{"compound": "Cu2GaAlTe4", "space_group": "I-4", "system": "valence-band holes", "method": "HSE06 + spin-orbit coupling", "Seebeck coefficient at 900 K and a carrier concentration of 1e+18 cm⁻³ [μV/K]": 605, "Seebeck coefficient at 900 K and a carrier concentration of 1e+19 cm⁻³ [μV/K]": 408, "Seebeck coefficient at 900 K and a carrier concentration of 1e+20 cm⁻³ [μV/K]": 222, "Seebeck coefficient at 900 K and a carrier concentration of 1e+21 cm⁻³ [μV/K]": 90}
{"compound": "WFe3Ir4", "space_group": "C2/m", "method": "r2SCAN", "ΔE_f [eV per atom]": -0.18}
{"compound": "AcBi2O4Br", "space_group": "P4/mmm", "method": "r2SCAN", "average net Bader charge per Bi atom [e]": 1.86, "average net Bader charge per Ac atom [e]": 2.29, "average net Bader charge per O atom [e]": -1.32, "average net Bader charge per Br atom [e]": -0.72}
{"compound": "TiNbVIr", "space_group": "F-43m", "method": "r2SCAN", "reflectance at a wavelength of 450 nm [%]": 66, "reflectance at a wavelength of 550 nm [%]": 64, "reflectance at a wavelength of 633 nm [%]": 61, "reflectance at a wavelength of 650 nm [%]": 61}